Simulation summary

compound & space group & functional & result \\
\hline
Ag$_2$AuCu$_5$ & No. 38 & DFT (r2SCAN) & unit cell volume 220.0 Å³; number of formula units Z 2 \\
AgBiP$_2$Se$_6$ & No. 148 & optB86b-vdW & cell volume V (hexagonal axes, Z = 6) 1529 Å³ \\
TaWMo2S8 & P-6m2 & PBE+D3(BJ) & unit cell volume (12 atoms) 211.9 Å³ \\
InSe & Pnnm & r2SCAN+rVV10 & unit cell volume 210.5 Å³; number of atoms in the cell 8; volume per atom 26.31 Å³ \\